Task: estimate the r2SCAN result for ScAgAl2 in Pnma (remark: metallic, and in good metals electrons carry most of the heat).
Answer: B/G ratio 1.58, speed of sound (longitudinal) 6.04 km s⁻¹, shear sound velocity 3.54 km s⁻¹, Debye sound velocity vD 3.92 km s⁻¹, Debye temperature TD 446 K and κL,min 1.1 W/(m·K)

Task: estimate the r2SCAN result for Sr2PtAg3 in Cm (remark: metallic, and in good metals electrons carry most of the heat).
Answer: B/G ratio 2.98, speed of sound (longitudinal) 3.27 km s⁻¹, shear sound velocity 1.58 km s⁻¹, Debye sound velocity vD 1.77 km s⁻¹, Debye temperature TD 182 K and κL,min 0.43 W/(m·K)

Task: estimate the r2SCAN result for La4PdCu in P4/mcc (remark: metallic, and in good metals electrons carry most of the heat).
Answer: B/G ratio 4.24, speed of sound (longitudinal) 2.88 km s⁻¹, shear sound velocity 1.22 km s⁻¹, Debye sound velocity vD 1.38 km s⁻¹, Debye temperature TD 133 K and κL,min 0.31 W/(m·K)

Task: estimate the r2SCAN result for Sr6Bi2O11 in P1.
Answer: B/G ratio 2.08, speed of sound (longitudinal) 4.90 km s⁻¹, shear sound velocity 2.65 km s⁻¹, Debye sound velocity vD 2.96 km s⁻¹, Debye temperature TD 347 K and κL,min 0.88 W/(m·K)